Task: estimate the DFT (r2SCAN) result for IrSbS (space group Pca21).
Answer: phonon entropy Sph(50 K) 5.7 J/(mol K), phonon entropy Sph(100 K) 23.4 J/(mol K), phonon entropy Sph(200 K) 58.5 J/(mol K), phonon entropy Sph(298 K) 84.3 J/(mol K), phonon entropy Sph(600 K) 133.8 J/(mol K) and phonon entropy Sph(1000 K) 171.3 J/(mol K)

Task: estimate the r2SCAN+U result for CrVF6 (space group R-3).
Answer: phonon entropy Sph(50 K) 7.2 J/(mol K), phonon entropy Sph(100 K) 35.2 J/(mol K), phonon entropy Sph(200 K) 102.4 J/(mol K), phonon entropy Sph(298 K) 160.8 J/(mol K), phonon entropy Sph(600 K) 284.0 J/(mol K) and phonon entropy Sph(1000 K) 382.4 J/(mol K)